- In<sub>4</sub>PAs<sub>3</sub> [Fmm2]: DFT-LDA conventional cell volume (32 atoms) 849.0 Å³, volume per atom 26.53 Å³
- NaBa3N [P63/mmc]: DFT (PBEsol) cell volume V (Z = 2) 414.9 Å³, volume per atom 41.48 Å³
- La<sub>2</sub>FeInO<sub>6</sub> [P2<sub>1</sub>/c]: HSE06 hybrid DFT unit cell volume 262.0 Å³, number of atoms in the cell 20
- HfB2 [Cmmm]: PET-MAD-S 1.6 (machine-learned potential) unit cell volume (Z = 2) 58.65 Å³